Simulation summary

With Boltzmann equation in r2SCAN+rVV10, we obtain for cadmium polonide (space group F-43m) (temperature: 300) (remark: without scattering by electrons) a mean phonon thermal conductivity κ_ph at room temperature calculated using r2SCAN with van der Waals corrections of 2.45 W m⁻¹ K⁻¹, a minimum principal component of κ_ph(300 K) from the BTE at the r²SCAN level of 2.45 W m⁻¹ K⁻¹ and a κ_ph anisotropy ratio (max/min, 300 K, r2SCAN-BTE) of 1.00.